1. Ba$_2$CoPtO$_6$ (space group C2): r2SCAN+U calculated density 7.21 g/cm3, E$_{compound}$ − E$_{competing}$ phases 12 meV per atom
2. CaFe2O4 (space group Pna21): r2SCAN+U calculated density 3.38 g/cm3; vs expt.: CaFe2O4 (Pnma): density 4.68 g/cm³
3. KFeCr$_4$Se$_8$ (space group F$\bar{4}$3m): r2SCAN calculated density 4.78 g/cm3, E$_{compound}$ − E$_{competing}$ phases 152 meV per atom, cohesive energy per atom 3.55 eV atom⁻¹
4. LiOsO$_3$ (space group Pmma): r2SCAN calculated density 7.79 g/cm3, E$_{compound}$ − E$_{competing}$ phases 87 meV per atom, cohesive energy per atom 5.07 eV atom⁻¹, N(E$_F$) 0.27 per eV per atom
5. LaMn$_6$GaGe$_5$ (space group Cm): r2SCAN calculated density 6.98 g/cm3, E$_{compound}$ − E$_{competing}$ phases 136 meV per atom, cohesive energy per atom 3.72 eV atom⁻¹, N(E$_F$) 0.47 per eV per atom
6. Cr$_2$OF$_5$ (space group C2): r2SCAN+U calculated density 3.96 g/cm3, E$_{compound}$ − E$_{competing}$ phases 56 meV per atom
7. β-CsCoO$_2$: r2SCAN+U calculated density 4.80 g/cm3
8. Fe$_2$CrO$_4$ (space group Imma): r2SCAN+U calculated density 5.02 g/cm3, E$_{compound}$ − E$_{competing}$ phases 12 meV per atom
9. BaSrNb$_2$O$_6$ (space group P4/mmm): r2SCAN calculated density 6.25 g/cm3, E$_{compound}$ − E$_{competing}$ phases 1 meV per atom, cohesive energy per atom 6.48 eV atom⁻¹, N(E$_F$) 0.25 per eV per atom
10. Cr$_2$CCl$_2$ (space group P$\bar{3}$m1): r2SCAN+U calculated density 3.99 g/cm3
11. ErFe2B2 (space group I4/mmm), treated as non-magnetic: PBE calculated density 8.37 g/cm3, N(E$_F$) 1.18 per eV per atom
12. Zr$_2$NBr$_2$ (space group P$\bar{3}$m1): r2SCAN+rVV10 calculated density 6.04 g/cm3, E$_{compound}$ − E$_{competing}$ phases 18 meV per atom, cohesive energy per atom 5.64 eV atom⁻¹, N(E$_F$) 0.27 per eV per atom
13. BaZr(BO$_3$)$_2$ (space group P$\bar{3}$1c): r2SCAN calculated density 4.35 g/cm3, E$_{compound}$ − E$_{competing}$ phases -26 meV per atom, cohesive energy per atom 6.89 eV atom⁻¹
14. YCu2Be2Al (space group Cmmm): PBEsol calculated density 5.29 g/cm3, N(E$_F$) 0.42 per eV per atom
15. YBF (space group R$\bar{3}$m): r2SCAN+rVV10 calculated density 5.08 g/cm3, E$_{compound}$ − E$_{competing}$ phases 108 meV per atom, cohesive energy per atom 6.08 eV atom⁻¹, N(E$_F$) 0.30 per eV per atom
16. SrPd$_2$AuAl$_2$ (space group Cmmm): r2SCAN calculated density 7.97 g/cm3, N(E$_F$) 0.433 per eV per atom
17. Cu$_2$WO$_4$ (space group P4/nbm): r2SCAN calculated density 6.73 g/cm3, cohesive energy per atom 5.29 eV atom⁻¹
18. CrH(NH2)2 (space group C2/c): r2SCAN calculated density 2.08 g/cm3, E$_{compound}$ − E$_{competing}$ phases 15 meV per atom, cohesive energy per atom 3.46 eV atom⁻¹
19. Ti$_4$Ni$_3$ (space group P6/mmm): r2SCAN calculated density 6.43 g/cm3, cohesive energy per atom 4.99 eV atom⁻¹, N(E$_F$) 0.901 per eV per atom
20. MnO(OH)2 (space group P1): r2SCAN+rVV10 calculated density 3.57 g/cm3, E$_{compound}$ − E$_{competing}$ phases 35 meV per atom, cohesive energy per atom 4.32 eV atom⁻¹; vs expt.: MnO(OH)2 (amorphous): density 2.58 g/cm³
21. LiPdH$_2$ (space group R$\bar{3}$m): r2SCAN calculated density 5.68 g/cm3, E$_{compound}$ − E$_{competing}$ phases 116 meV per atom, cohesive energy per atom 2.86 eV atom⁻¹, N(E$_F$) 0.14 per eV per atom
22. SnGe$_2$N$_4$ (space group I$\bar{4}$): r2SCAN calculated density 5.70 g/cm3, E$_{compound}$ − E$_{competing}$ phases 178 meV per atom, cohesive energy per atom 4.24 eV atom⁻¹
23. Li$_5$SbTe (space group P4/mmm): PBE calculated density 3.37 g/cm3, E$_{compound}$ − E$_{competing}$ phases 26 meV per atom, cohesive energy per atom 2.67 eV atom⁻¹
24. RbSi$_3$As$_3$ (space group C2/m), spin-restricted: r2SCAN calculated density 3.23 g/cm3, cohesive energy per atom 3.64 eV atom⁻¹
25. Mg3ZnSe4 (space group P-43m): r2SCAN+rVV10 calculated density 3.75 g/cm3, E$_{compound}$ − E$_{competing}$ phases 31 meV per atom, cohesive energy per atom 3.52 eV atom⁻¹
26. SnZrSe$_4$ (space group I$\bar{4}$): PBEsol calculated density 4.793 g/cm3, average nearest-neighbor distance 2.541 Å, lattice parameter along the a axis 5.777 Å, unit-cell edge length c 10.92 Å, average distance from the Zr site to its 4 nearest neighbors 2.539 Å
27. CoMn$_2$TaO$_6$ (space group Ibca): r2SCAN calculated density 6.55 g/cm3, E$_{compound}$ − E$_{competing}$ phases 67 meV per atom, cohesive energy per atom 5.82 eV atom⁻¹
28. NaLaSe$_2$ (space group R$\bar{3}$m): r2SCAN+rVV10 calculated density 4.74 g/cm3, E$_{compound}$ − E$_{competing}$ phases -44 meV per atom, cohesive energy per atom 4.70 eV atom⁻¹
29. ScZrGe3 (space group Pmmn): r2SCAN calculated density 6.34 g/cm3, cohesive energy per atom 4.99 eV atom⁻¹, N(E$_F$) 0.443 per eV per atom
30. Ca4Mn3RuSi4 (space group P-4m2): r2SCAN calculated density 3.69 g/cm3, E$_{compound}$ − E$_{competing}$ phases 33 meV per atom, cohesive energy per atom 4.12 eV atom⁻¹, N(E$_F$) 0.27 per eV per atom
31. Heusler LuNi2Sn (space group Fm-3m): r2SCAN+rVV10 calculated density 10.84 g/cm3, E$_{compound}$ − E$_{competing}$ phases 32 meV per atom, cohesive energy per atom 4.98 eV atom⁻¹, N(E$_F$) 0.58 per eV per atom
32. B2 ScPt: r2SCAN calculated density 11.25 g/cm3, E$_{compound}$ − E$_{competing}$ phases 15 meV per atom, cohesive energy per atom 6.16 eV atom⁻¹, N(E$_F$) 0.54 per eV per atom